compound & symmetry & case & theory & remark & result \\
\hline
Cr4InMgSe8 & F-43m, no. 216 & - & r²SCAN & - & ω_max 282 cm-1; phonon band centre 170 cm-1; Θ_D from the first moment of the phonon DOS 326 K; maximum phonon gap width Δω_max 9 cm-1; ZPE 31.6 meV/atom; constant-volume specific heat (Cv, 298 K) 0.335 kJ/(kg K) \\
RbAgMnBr6 & P312 & - & r2SCAN+U+rVV10 & - & volume magnetization μ_0M 0.12 T \\
NbAlLu2O7 & Cm, no. 8 & - & r²SCAN & doubtful & electron effective mass 2.74 m_0 \\
CdAg2GeTe2Se2 & Fmm2, no. 42 & - & r2SCAN+rVV10 & - & distance between the nearest germanium and selenium atoms 2.41 Å; distance between the nearest germanium and tellurium atoms 2.59 Å; distance between the nearest silver and selenium atoms 2.61 Å; distance between the nearest cadmium and selenium atoms 2.72 Å \\
TaGaSr2O6 & I4/m, no. 87 & tungsten substitutional on tantalum (WTa) & HSE06 & - & (+/0) level relative to the valence band maximum 3.72 eV; (+/0) level's depth below the conduction band minimum 1.94 eV; (0/-) level relative to the valence band maximum 4.25 eV; (0/-) level's depth below the conduction band minimum 1.41 eV \\
ZrSrN2 & I41/amd, no. 141 & - & r²SCAN & - & average Bader charge of Sr 1.41 e; average Bader charge of Zr 2.27 e; average Bader charge of N -1.84 e \\
CoW8 & I4/mmm, no. 139 & - & PET-OMat-S (machine-learned potential) & - & lowest optical phonon frequency at Γ (imaginary shown as negative) 92.25 cm-1 \\
V3NaF10 & C2/c, no. 15 & - & r2SCAN+U & - & V/N 13.5 Å^3/atom \\
Ag(111) on In2O3(0001) (corundum structure) & - & - & r2SCAN+rVV10 & - & interface distance d_int 2.10 Å \\
SrTl2 & P63/mmc & - & Meep, on r2SCAN & - & wire grid polarizer contrast ratio at 365 nm 21.6 dB; transmission of the wire grid at 365 nm 66 % \\
Pt3TaSe8 & C2/m, no. 12 & P = 2 GPa & HSE06+D3(BJ) & - & V/N 19.6 Å^3/atom \\
Ga5Sc3O12 & Ia-3d, no. 230 & nitrogen substitutional on oxygen (NO) & r2SCAN with HSE06 band edges & further charges may be stable & (3+/2+) level relative to the valence band maximum 1.06 eV; (3+/2+) level's depth below the conduction band minimum 4.38 eV; (2+/+) level relative to the valence band maximum 1.67 eV; (2+/+) level's depth below the conduction band minimum 3.77 eV; (+/-) level relative to the valence band maximum 2.16 eV; (+/-) level's depth below the conduction band minimum 3.29 eV \\
NaScGe2O6 & C2/c & holes & r2SCAN + spin-orbit coupling & - & thermoelectric power at 300 K and a carrier density of 1e+18 cm⁻³ 705 uV/K; thermoelectric power at 300 K and a carrier density of 1e+19 cm⁻³ 507 uV/K; thermoelectric power at 300 K and a carrier density of 1e+20 cm⁻³ 314 uV/K; thermoelectric power at 300 K and a carrier density of 1e+21 cm⁻³ 145 uV/K \\
Ni5MnAs & P4/mmm, no. 123 & - & r²SCAN & - & elastic shear modulus 74.3 GPa; Young's modulus (Y) 195 GPa; Poisson's coefficient ν 0.31; mass density 8.35 g cm⁻³; modulus of hydrostatic compression 172 GPa; universal anisotropy 0.70 \\
Hf3NbO8 & P-4m2 & - & GGA-PBEsol & - & V/N 10.7 Å^3/atom \\
Bi2O2Se(103) grown on AgLaOS(001) & - & - & r2SCAN+rVV10 with HSE06 band edges & - & VBO (Bi2O2Se − AgLaOS) -0.83 eV \\